{"formula": "Li₃Al₂", "sg": "R3̄m", "xc": "MACE-MPA-0 (machine-learned potential)", "unit cell volume (hexagonal axes, 15 atoms) [Å³]": 238.8}
{"formula": "Co₂PdNi", "sg": "R3̄m", "xc": "DFT (PBEsol)", "unit cell volume (hexagonal axes) [Å³]": 278.8, "number of atoms in the cell": 24}
{"formula": "LaAlSe3", "sg": "R-3c", "xc": "MACE-MPA-0+D3(BJ) (machine-learned potential)", "unit cell volume (hexagonal axes, 30 atoms) [Å³]": 695.6}
{"formula": "Y3ScC2Se2", "sg": "P3m1", "xc": "DFT (PBEsol)", "unit cell volume [Å³]": 149.6, "number of atoms in the cell": 8}
{"formula": "La4Zn3Ga", "sg": "R-3m", "xc": "r2SCAN+SOC", "unit cell volume (hexagonal axes, 24 atoms) [Å³]": 636.9}
{"formula": "Rb2SnI6", "sg": "Fm-3m", "xc": "DFT (PBE)", "unit cell volume (Z = 4) [Å³]": 1676}
{"formula": "CsRb3Na2P2", "sg": "P3m1", "xc": "SevenNet-l3i5 (machine-learned potential)", "unit cell volume (8 atoms) [Å³]": 287.2, "volume per atom [Å³]": 35.90}
{"formula": "BaC₂ (barium carbide)", "sg": "C2/m", "xc": "PET-OMAD-S (machine-learned potential)", "unit cell volume (6 atoms) [Å³]": 136.5, "volume per atom [Å³]": 22.75}
{"formula": "HfPt₂Se₆", "sg": "C2/m", "xc": "r2SCAN+D3(BJ)", "unit cell volume (Z = 2) [Å³]": 419.3}
{"formula": "ScRhGe", "sg": "Pnma", "xc": "r2SCAN meta-GGA", "unit cell volume (Z = 4) [Å³]": 199.7}
{"formula": "Sc₂ZrIn", "sg": "P4/mmm", "xc": "DFT (PBEsol)", "unit cell volume (4 atoms) [Å³]": 89.01}
{"formula": "In₃PAs₂", "sg": "P3m1", "xc": "RPBE", "unit cell volume [Å³]": 179.3, "number of formula units Z": 1, "volume per atom [Å³]": 29.89}
{"formula": "Pb₂P₂Se₆ (lead hexaselenohypodiphosphate)", "sg": "P2₁/c", "xc": "r2SCAN+rVV10", "unit cell volume (20 atoms) [Å³]": 520.4}
{"formula": "Pb₂Pa₂O₇", "sg": "Cmmm", "xc": "HSE06 hybrid DFT", "unit cell volume [Å³]": 337.9, "number of formula units Z": 2, "volume per atom [Å³]": 15.36}
{"formula": "K2NaSbO4", "sg": "I-4", "xc": "PBEsol+D3", "unit cell volume (Z = 2) [Å³]": 282.0}
{"formula": "Ni2ZrS4", "sg": "P21/m", "xc": "r2SCAN+rVV10", "unit cell volume (28 atoms) [Å³]": 455.8}